According to r2SCAN+rVV10, potassium gallium chloride (KGa3Cl8) (No. 12) has an average K Bader charge of 0.89 e, an average Ga Bader charge of 1.37 e and an average Cl Bader charge of -0.63 e.

At the r²SCAN level, Mg2ReN3 (C2/c) shows a mass density of 7.91 g/cc, a cohesion energy of 4.86 eV/atom and a D(E_F) of 0.23 per eV per atom.

At the r²SCAN level, LaMgPd (P-62m) shows a magnitude of e²qQ/h at the Mg site of 2.54 MHz and a highest zero-field quadrupole resonance frequency of the Mg nuclei of 0.751 MHz.

At the PBEsol level, intermetallic ZrTiMoLi (No. 216) shows a resistivity ρ at 300 K of 24.5 μΩ cm.

According to r2SCAN+SOC, electron carriers in monticellite (calcium magnesium orthosilicate) (No. 62) has a Seebeck coefficient (1e+18 cm⁻³ doping, 900 K) of -540 μV/K, a Seebeck coefficient (1e+19 cm⁻³ doping, 900 K) of -344 μV/K and a Seebeck coefficient (1e+20 cm⁻³ doping, 900 K) of -161 μV/K.

According to r²SCAN, YIrGe2 (Immm) has a wavelength of the dip in reflectivity of 670 nm and a dip reflectivity R_dip of 41 %.

At the r²SCAN level, Ti4CuAlC2 (P-6m2) shows a DOS(E_F) of 0.52 per eV per atom.

At the r²SCAN level, Ba3(PO4)2 (R-3m) (at 600 K) shows a lattice thermal conductivity κ_L of an individual 100 nm crystallite along the a axis of 0.91 W m-1 K-1, an intragranular κ_lat along the b axis (grain size 100 nm) of 0.91 W m-1 K-1 and a c-axis κ_ph within one 100 nm crystallite of 1.1 W m-1 K-1.

At the r2SCAN+rVV10 level, C2H8I2N4S2 (No. 15) shows a dE_g/dP of 2.3 meV/GPa, a calculated volume deformation potential of the band gap a_V of -0.03 eV, a calculated hydrostatic deformation potential of the lowest direct gap (dE/d ln V) of -0.06 eV and an inverse volume compressibility of 13.5 GPa.

According to r²SCAN, zirconium gold boride (ZrAuB) (No. 63) has an electric field gradient V_zz at Zr of -1.89 ×10²¹ V/m², a η of the EFG at Zr of 0.58, a magnitude of e²qQ/h at the Zr site of 8.04 MHz, a highest zero-field quadrupole resonance frequency of the Zr nuclei of 2.28 MHz and an electric field gradient V_zz at B of 0.58 ×10²¹ V/m².

At the r²SCAN level, cubic lead titanium oxide (remark: with spin-orbit coupling) shows a decomposition energy ΔE_d (compound minus competing phases) of 35 meV/atom.

At the r²SCAN level, GaSb2BAs4 (P3m1) shows a lowest optical phonon frequency at Γ (imaginary shown as negative) of -27.56 1/cm.

At the r²SCAN level, Si3Sb4 (No. 176) shows an E_form of 0.42 eV/atom.

According to r²SCAN, Y4ZrN5 (I4/m) has a bulk modulus B_0 of 187 GPa.

According to EV93, potassium gold copper sulfide (K2AuCuS2) (No. 12) has an average high-frequency dielectric constant of 4.442 and a long-wavelength refractive index n_∞ averaged over polarisation directions of 2.108.

At the HSE06 level, the vacancy-N pair (V_In–N_P) in InP (indium(III) phosphide) (remark: N_P–v_In can rearrange into a lower defect; shallow levels aren't counted) shows a lowest stable charge state of -3 e.

According to r2SCAN with HSE06 band edges, C on O's site in celestine (SrSO4) (Pnma) (site 4c at 0.41 0.25 0.91, in the growth that favours it most) has an energy of defect formation with the Fermi level at the gap centre of 5.09 eV.

According to r2SCAN+SOC, magnesium titanium oxide (Mg2Ti3O8) (No. 186) has an energy separation of the spin-split valence bands of 1 meV and a spin-splitting energy ΔE (CB) of 0.00 meV.

At the r²SCAN level, intermetallic Ti2RhAu (No. 123) shows an ε_2 at 0.5 eV excluding the intraband (Drude) term of 103, an ε_2 at 0.75 eV excluding the intraband (Drude) term of 65, an ε_2 at 1 eV excluding the intraband (Drude) term of 45, an ε_2 at 1.25 eV excluding the intraband (Drude) term of 32, an ε_2 at 1.5 eV excluding the intraband (Drude) term of 27 and an ε_2 at 2 eV excluding the intraband (Drude) term of 15.

At the r²SCAN level, intermetallic Ca3Pt7Cu2 (No. 166) shows a mean imaginary part of the interband dielectric function from 800 to 2500 nm of 39.

At the MACE-MPA-0 (machine-learned potential) level, HfZr3C2As2 (P3m1) shows a lowest optical phonon frequency at Γ (imaginary shown as negative) of 70.88 1/cm.

According to HSE06, intermetallic TaW2Mo3 (No. 123) has a density of states N(E) averaged over approximately E_F ± 0.2 eV of 0.380 states/eV per atom, an arithmetic mean of the Voigt and Reuss shear moduli of 139.4 GPa, a VRH Young's modulus of 360.4 GPa, an elastic modulus C11 of 533.4 GPa, an elastic modulus C12 of 172.8 GPa and an elastic modulus C13 of 170.6 GPa.

At the PET-OMAD-S (machine-learned potential) level, scandium indium gallium nitride (ScInGa2N4) (No. 166) (under biaxial strain of +2.4% in the (0001) plane) shows an atomic volume of 11.0 A^3/atom.

According to r²SCAN, scandium copper gallium silicide (Sc16Cu32Ga15Si) (No. 229) has a net magnetic moment μ of 0.00 μB per atom.